Simulation summary

At the DFT-PBEsol level, rhombohedral lanthanum gallium oxide [R-3c] (+3.6% biaxial strain in the (0001) plane, other dimensions held) shows an energy relative to the unstrained cell of 38.54 meV/atom and a mean in-plane stress, positive in tension of 13.56 GPa.